## triclinic La₃Ba₄F₁₇ (P1, no. 1), Hᵢ defect, Δμ at the growth limit of lowest defect ΔHf
r2SCAN with HSE06 band edges results
remark: further charges may be stable
E_form at the VBM (q = +1): -2.65 eV
E_form at the VBM (q = -1): 6.79 eV

## CuPt2S4 (P2/m), Cu vacancy, in the growth that favours it most
r2SCAN with HSE06 band edges results
E_form at the VBM (q = 0): 1.24 eV
E_form at the VBM (q = -1): 1.28 eV

## erbium pyrogermanate (Er2Ge2O7), germanium-on-erbium antisite, in the growth regime where the defect forms most readily
r2SCAN with HSE06 band edges results
remark: further charges may be stable
E_form at the VBM (q = +1): -1.39 eV
E_form at the VBM (q = 0): 2.12 eV
E_form at the VBM (q = -1): 5.48 eV

## γ-tellurium dioxide, Fe_Te defect, Δμ at the growth limit of lowest defect ΔHf
r2SCAN with HSE06 band edges results
E_form at the VBM (q = -1): 3.49 eV
E_form at the VBM (q = -2): 6.41 eV
E_form at the VBM (q = -3): 10.38 eV

## YAlO3 (Pnma), Y vacancy, in the growth that favours it most
r2SCAN with HSE06 band edges results
E_form at the VBM (q = +3): 4.40 eV
E_form at the VBM (q = +1): 4.71 eV
E_form at the VBM (q = -2): 8.21 eV
E_form at the VBM (q = -3): 10.28 eV

## CuNbO3 (C2/m), O vacancy, site 4i at 0.13 0 0.44, in the growth that favours it most
r2SCAN with HSE06 band edges results
remark: further charges may be stable
E_form at the VBM (q = +2): 0.41 eV
E_form at the VBM (q = 0): 3.42 eV

## rhombohedral MgGeTe₂ (R-3m, no. 166), Teᵢ defect, Δμ at the growth limit of lowest defect ΔHf
r2SCAN+rVV10 with HSE06 band edges results
remark: further charges may be stable
E_form at the VBM (q = 0): 2.03 eV
E_form at the VBM (q = -2): 3.74 eV

## tetragonal stannous oxide, In_Sn defect, Δμ at the growth limit of lowest defect ΔHf
r2SCAN+rVV10 with HSE06 band edges results
E_form at the VBM (q = 0): 0.54 eV
E_form at the VBM (q = -1): 0.65 eV

## MgCdSe2 (P-4m2), interstitial Se, in the growth that favours it most
r2SCAN+rVV10 with HSE06 band edges results
E_form at the VBM (q = +2): 1.13 eV
E_form at the VBM (q = +1): 1.06 eV
E_form at the VBM (q = 0): 1.49 eV
E_form at the VBM (q = -1): 4.47 eV
E_form at the VBM (q = -2): 6.78 eV

## tetragonal Ag₂ZnSnS₄ (silver zinc tin sulfide) (I-4, no. 82), v_Ag defect, Wyckoff 2c, x = 0, y = 0.5, z = 0.25, in the chemical potential limit that most favors the defect
r2SCAN with HSE06 band edges results
E_form at the VBM (q = +1): 1.30 eV
E_form at the VBM (q = 0): 1.26 eV
E_form at the VBM (q = -1): 1.34 eV

## monoclinic In₂Ba₃P₄ (C2/c, no. 15), Hᵢ defect, Δμ at the growth limit of lowest defect ΔHf
r2SCAN+rVV10 with HSE06 band edges results
E_form at the VBM (q = +1): 0.33 eV
E_form at the VBM (q = 0): 1.72 eV
E_form at the VBM (q = -1): 1.75 eV

## wurtzite MgTe (P63mc), Al on Mg's site, in the growth that favours it most
r2SCAN+rVV10 with HSE06 band edges results
E_form at the VBM (q = +1): -1.43 eV
E_form at the VBM (q = -1): 4.06 eV
E_form at the VBM (q = -2): 8.12 eV

## SrTiO3 (P4mm), interstitial O, in the growth that favours it most
r2SCAN with HSE06 band edges results
remark: further charges may be stable; By its imaginary polar vibration the perfect crystal would distort at 0 K, and these numbers are for the undistorted form
E_form at the VBM (q = 0): 2.73 eV
E_form at the VBM (q = -1): 5.13 eV
E_form at the VBM (q = -2): 6.86 eV

## triclinic Ti₇LiCs₃O₁₆ (P1, no. 1), Ce_Li defect, Δμ at the growth limit of lowest defect ΔHf
r2SCAN with HSE06 band edges results
remark: further charges may be stable
E_form at the VBM (q = +3): -9.56 eV
E_form at the VBM (q = +2): -6.56 eV
E_form at the VBM (q = +1): -2.18 eV

## Ba3Sr3Sb2N2 (P63/mmc), Ba vacancy, in the growth that favours it most
r2SCAN+rVV10 with HSE06 band edges results
E_form at the VBM (q = +1): 1.87 eV
E_form at the VBM (q = -2): 2.65 eV

## triclinic AlK₃P₂ (P-1, no. 2), Al_P defect, Wyckoff position 2i (0.5, 0.83, 0.32), at the chemical potential limit that most favours the defect
r2SCAN+rVV10 with HSE06 band edges results
E_form at the VBM (q = +1): 1.71 eV
E_form at the VBM (q = 0): 1.79 eV
E_form at the VBM (q = -1): 2.60 eV
E_form at the VBM (q = -2): 4.38 eV

## cubic Ti₃Zn₂O₈, v_Ti defect, Δμ at the growth limit of lowest defect ΔHf
r2SCAN with HSE06 band edges results
E_form at the VBM (q = -4): 14.14 eV

## MgHf2O5 (Cmcm), interstitial H, in the growth that favours it most
r2SCAN with HSE06 band edges results
E_form at the VBM (q = +1): -2.31 eV
E_form at the VBM (q = -1): 6.08 eV

## cubic HfRu₂Si (Fm-3m, no. 225), P_Si defect, Δμ at the growth limit of lowest defect ΔHf
r2SCAN with HSE06 band edges results
E_form at the VBM (q = +1): 1.30 eV
E_form at the VBM (q = 0): 2.13 eV

## monoclinic CuAgGeSe₃ (Cc, no. 9), Cu_Ge defect, Δμ at the growth limit of lowest defect ΔHf
r2SCAN with HSE06 band edges results
remark: further charges may be stable
E_form at the VBM (q = -1): 1.25 eV
E_form at the VBM (q = -2): 2.14 eV

## monoclinic Ag₂SiSe₃ (P2₁/c, no. 14), As_Se defect, 4e position (0.34, 0.18, 0.02), grown under conditions most conducive to this defect
r2SCAN with HSE06 band edges results
E_form at the VBM (q = +1): 1.44 eV
E_form at the VBM (q = 0): 0.86 eV
E_form at the VBM (q = -1): 1.58 eV

## monoclinic BiTeI (bismuth telluride iodide) (P2₁/m, no. 11), v_I defect, Δμ from equilibrium with the host's decomposition products
r2SCAN+rVV10 with HSE06 band edges results
E_form at the VBM (q = +1): 0.02 eV

## tetragonal BeMgSi₂P₄ (I-4, no. 82), Li_Mg defect, Δμ at the growth limit of lowest defect ΔHf
r2SCAN with HSE06 band edges results
remark: further charges may be stable
E_form at the VBM (q = +1): 1.69 eV
E_form at the VBM (q = 0): 1.20 eV
E_form at the VBM (q = -1): 1.65 eV

## AgCdInS3 (Cm), interstitial H, in the growth that favours it most
r2SCAN+rVV10 with HSE06 band edges results
E_form at the VBM (q = +1): 0.34 eV
E_form at the VBM (q = 0): 1.57 eV
E_form at the VBM (q = -1): 3.13 eV

## Cu2HgGeSe2S2 (C2), interstitial H, in the growth that favours it most
r2SCAN with HSE06 band edges results
E_form at the VBM (q = +1): 0.90 eV
E_form at the VBM (q = 0): 1.66 eV

## monoclinic GaBeCuSe₃ (Cm, no. 8), v_Se defect, Wyckoff position 2a at (0.49, 0, 0.73), chemical potentials most favourable to the defect
r2SCAN with HSE06 band edges results
E_form at the VBM (q = 0): 1.82 eV
E_form at the VBM (q = -1): 3.05 eV
E_form at the VBM (q = -2): 4.61 eV
E_form at the VBM (q = -3): 6.82 eV

## orthorhombic CuYBaSe₃ (Cmcm, no. 63), Zr_Y defect, Δμ at the growth limit of lowest defect ΔHf
r2SCAN+rVV10 with HSE06 band edges results
remark: further charges may be stable
E_form at the VBM (q = +1): -0.74 eV
E_form at the VBM (q = 0): 0.65 eV
E_form at the VBM (q = -1): 3.00 eV

## TlCuThSe3 (Cmcm), Nb on Th's site, in the growth that favours it most
r2SCAN+rVV10 with HSE06 band edges results
E_form at the VBM (q = +1): 0.12 eV
E_form at the VBM (q = 0): 1.02 eV
E_form at the VBM (q = -1): 2.29 eV
E_form at the VBM (q = -2): 4.19 eV
E_form at the VBM (q = -3): 6.76 eV

## orthorhombic GeO (germanium(II) oxide) (Pca2₁, no. 29), Geᵢ defect, Δμ at the growth limit of lowest defect ΔHf
r2SCAN+rVV10 with HSE06 band edges results
E_form at the VBM (q = +3): 2.18 eV
E_form at the VBM (q = +2): 1.49 eV
E_form at the VBM (q = +1): 2.38 eV
E_form at the VBM (q = 0): 2.81 eV
E_form at the VBM (q = -1): 4.60 eV
E_form at the VBM (q = -2): 6.57 eV

## triclinic NaPrSe₂O₈ (P-1, no. 2), F_O defect, 2i site at (0.44, 0.41, 0.18), in equilibrium with the host's decomposition products
r2SCAN with HSE06 band edges results
E_form at the VBM (q = +1): -1.09 eV
E_form at the VBM (q = 0): 1.64 eV
E_form at the VBM (q = -1): 4.54 eV

## tetragonal InCuGeSe₄ (I-4, no. 82), Sb_Ge defect, Δμ at the growth limit of lowest defect ΔHf
r2SCAN+rVV10 with HSE06 band edges results
E_form at the VBM (q = +1): 0.19 eV
E_form at the VBM (q = 0): 1.00 eV
E_form at the VBM (q = -1): 1.90 eV

## Sr2GaSbO6 (I4/m), Sr vacancy, in the growth that favours it most
r2SCAN with HSE06 band edges results
E_form at the VBM (q = +2): 4.46 eV
E_form at the VBM (q = -1): 5.49 eV
E_form at the VBM (q = -2): 6.52 eV